monoclinic CaY₂Te₄ [P2/m]
functional: r2SCAN+rVV10
crystallographic density Dx: 5.05 g/cm³
decomposition energy ΔEd (compound minus competing phases): 13 meV/atom
cohesive energy: 4.73 eV per atom

tetragonal RuVO₄ [I4₁md]
functional: r2SCAN+U
crystallographic density Dx: 5.85 g/cm³
decomposition energy ΔEd (compound minus competing phases): 18 meV/atom
total DOS at the Fermi energy: 0.24 per eV per atom

MgAl2Cl6 [R-3]
functional: r2SCAN+rVV10
crystallographic density Dx: 2.06 g/cm³
cohesive energy: 3.67 eV per atom

chalcopyrite AgInSe₂
functional: r2SCAN+rVV10
crystallographic density Dx: 5.72 g/cm³
decomposition energy ΔEd (compound minus competing phases): -24 meV/atom
cohesive energy: 3.30 eV per atom
measured: density 5.81 g/cm³ (chalcopyrite, X-ray), cohesive energy 3.122 eV per atom (mass spectrometry)

hexagonal CsAs₄O₆I [P6/mmm]
functional: vdW-DF3-opt2
crystallographic density Dx: 4.57 g/cm³
decomposition energy ΔEd (compound minus competing phases): -47 meV/atom

tetragonal GdZr₄N₅ [P4/nmm]
functional: r2SCAN
crystallographic density Dx: 7.77 g/cm³
cohesive energy: 6.95 eV per atom
total DOS at the Fermi energy: 0.29 per eV per atom

orthorhombic Ag₃Co₂F₇ [Fmm2]
functional: r2SCAN+U
crystallographic density Dx: 5.94 g/cm³
decomposition energy ΔEd (compound minus competing phases): 42 meV/atom

hexagonal YW₃B₂ [P6/mmm]
functional: PBE
crystallographic density Dx: 12.33 g/cm³
decomposition energy ΔEd (compound minus competing phases): 274 meV/atom
cohesive energy: 7.02 eV per atom
total DOS at the Fermi energy: 0.76 per eV per atom